Calculated properties

Compound  Symmetry  Theory  Remark  Result
Ca3Ni6SiB2  R-3m  r²SCAN  -  energy above hull 2 meV/atom; cohesive energy 4.68 eV/atom; states at Fermi level 0.39 per eV per atom; unenhanced Sommerfeld coefficient 11.0 mJ/(mol K²); density 5.41 g/cm³
ScHfRh2  P4/mmm  r²SCAN  -  energy above hull 20 meV/atom; cohesive energy 6.31 eV/atom; states at Fermi level 0.75 per eV per atom; unenhanced Sommerfeld coefficient 7.08 mJ/(mol K²); density 10.49 g/cm³; formation energy with spin-orbit coupling -0.993 eV/atom
SmRe4Si2  P42/mnm  r²SCAN  4f levels left out  energy above hull 18 meV/atom; states at Fermi level 0.51 per eV per atom; unenhanced Sommerfeld coefficient 8.40 mJ/(mol K²); density 13.96 g/cm³; formation energy with spin-orbit coupling -0.478 eV/atom
ScHf3Cu2  P4mm  r²SCAN  -  energy above hull 54 meV/atom; cohesive energy 5.26 eV/atom; states at Fermi level 0.80 per eV per atom; unenhanced Sommerfeld coefficient 11.40 mJ/(mol K²); density 10.48 g/cm³; formation energy with spin-orbit coupling -0.117 eV/atom
Sr2CaCu2  P4/mbm  r²SCAN  -  energy above hull 71 meV/atom; cohesive energy 2.69 eV/atom; states at Fermi level 0.62 per eV per atom; unenhanced Sommerfeld coefficient 7.30 mJ/(mol K²); density 3.78 g/cm³
Y3Mg2Pt3  P63/mcm  r²SCAN  -  energy above hull 39 meV/atom; cohesive energy 5.16 eV/atom; states at Fermi level 0.67 per eV per atom; unenhanced Sommerfeld coefficient 12.56 mJ/(mol K²); density 8.61 g/cm³; formation energy with spin-orbit coupling -1.038 eV/atom
Hf6ZnSb2  P-62m  r²SCAN  -  energy above hull 0.0 meV/atom; cohesive energy 5.45 eV/atom; states at Fermi level 0.38 per eV per atom; unenhanced Sommerfeld coefficient 8.01 mJ/(mol K²); density 12.12 g/cm³; formation energy with spin-orbit coupling -0.478 eV/atom
YScIr  Pnma  r²SCAN  -  energy above hull 0.0 meV/atom; cohesive energy 5.94 eV/atom; states at Fermi level 0.77 per eV per atom; unenhanced Sommerfeld coefficient 5.43 mJ/(mol K²); density 8.21 g/cm³; formation energy with spin-orbit coupling -0.842 eV/atom
PtAgSb  F-43m  r²SCAN  -  energy above hull 100 meV/atom; cohesive energy 3.89 eV/atom; states at Fermi level 0.46 per eV per atom; unenhanced Sommerfeld coefficient 3.24 mJ/(mol K²); density 11.2 g/cm³; formation energy with spin-orbit coupling -0.169 eV/atom
ZrPtGe  Pnma  r²SCAN  -  energy above hull 58 meV/atom; cohesive energy 6.15 eV/atom; states at Fermi level 0.07 per eV per atom; unenhanced Sommerfeld coefficient 0.48 mJ/(mol K²); density 11.6 g/cm³; formation energy with spin-orbit coupling -1.050 eV/atom
Ca3NiPd  P21/m  r²SCAN  -  energy above hull 35 meV/atom; cohesive energy 3.34 eV/atom; states at Fermi level 0.50 per eV per atom; unenhanced Sommerfeld coefficient 5.85 mJ/(mol K²); density 3.80 g/cm³
EuSiTeO6  P312  r²SCAN  -  energy above hull 100 meV/atom; cohesive energy 5.18 eV/atom; states at Fermi level 0.39 per eV per atom; unenhanced Sommerfeld coefficient 8.28 mJ/(mol K²); density 5.85 g/cm³; formation energy with spin-orbit coupling -2.269 eV/atom
Ag8AuTe6  R-3  r²SCAN+rVV10  -  energy above hull 74 meV/atom; cohesive energy 2.95 eV/atom; states at Fermi level 0.38 per eV per atom; unenhanced Sommerfeld coefficient 13.5 mJ/(mol K²); density 8.39 g/cm³; formation energy with spin-orbit coupling -0.005 eV/atom
CoRuS4  P21/c  r²SCAN  -  energy above hull 15 meV/atom; cohesive energy 4.37 eV/atom; states at Fermi level 0.18 per eV per atom; unenhanced Sommerfeld coefficient 2.58 mJ/(mol K²); density 5.47 g/cm³
MgGa12Al6  R-3m  r²SCAN  -  energy above hull 100 meV/atom; cohesive energy 2.94 eV/atom; states at Fermi level 0.34 per eV per atom; unenhanced Sommerfeld coefficient 15.2 mJ/(mol K²); density 4.87 g/cm³
La9InAl2  P4/mmm  r²SCAN  -  energy above hull 29 meV/atom; cohesive energy 4.02 eV/atom; states at Fermi level 1.41 per eV per atom; unenhanced Sommerfeld coefficient 39.8 mJ/(mol K²); density 6.21 g/cm³
MgMo6Te6  C2/m  r²SCAN+rVV10  -  energy above hull 0.0 meV/atom; cohesive energy 4.42 eV/atom; states at Fermi level 0.16 per eV per atom; unenhanced Sommerfeld coefficient 4.8 mJ/(mol K²); density 6.91 g/cm³; formation energy with spin-orbit coupling -0.350 eV/atom
Y3FePt12  P4/mmm  r²SCAN  -  energy above hull 13 meV/atom; cohesive energy 6.18 eV/atom; states at Fermi level 0.65 per eV per atom; unenhanced Sommerfeld coefficient 24.5 mJ/(mol K²); density 16.68 g/cm³; formation energy with spin-orbit coupling -0.815 eV/atom
Sc2Rh5B2P  P4/mbm  r²SCAN  -  energy above hull 2 meV/atom; cohesive energy 6.01 eV/atom; states at Fermi level 0.26 per eV per atom; unenhanced Sommerfeld coefficient 6.0 mJ/(mol K²); density 8.46 g/cm³
SmCdGa  P-62m  r²SCAN  -  energy above hull 0.0 meV/atom; states at Fermi level 0.13 per eV per atom; unenhanced Sommerfeld coefficient 0.87 mJ/(mol K²); density 8.04 g/cm³
WMo2Te2S4  P3m1  r²SCAN+rVV10  -  energy above hull 86 meV/atom; cohesive energy 4.84 eV/atom; states at Fermi level 0.07 per eV per atom; unenhanced Sommerfeld coefficient 1.35 mJ/(mol K²); density 6.69 g/cm³; formation energy with spin-orbit coupling -0.640 eV/atom
LaCoAl4Si2  P4/mmm  r²SCAN  -  energy above hull 0.0 meV/atom; cohesive energy 4.53 eV/atom; states at Fermi level 0.22 per eV per atom; unenhanced Sommerfeld coefficient 4.08 mJ/(mol K²); density 4.33 g/cm³
Nb2WMn  P4/mmm  r²SCAN  -  energy above hull 73 meV/atom; cohesive energy 5.99 eV/atom; states at Fermi level 0.51 per eV per atom; unenhanced Sommerfeld coefficient 4.84 mJ/(mol K²); density 10.85 g/cm³; formation energy with spin-orbit coupling 0.038 eV/atom
Rh6Ir2Zn  C2/m  r²SCAN  -  energy above hull 52 meV/atom; cohesive energy 5.44 eV/atom; states at Fermi level 1.19 per eV per atom; unenhanced Sommerfeld coefficient 25.11 mJ/(mol K²); density 14.28 g/cm³; formation energy with spin-orbit coupling -0.071 eV/atom